Computed values

According to r²SCAN+rVV10, Ta(110) (Im-3m) on a CsBr(110) (Pm-3m) substrate has a shortest nearest-neighbour distance across the interface of 2.76 angstrom and a dipole-induced potential shift at the interface of 2.63 eV.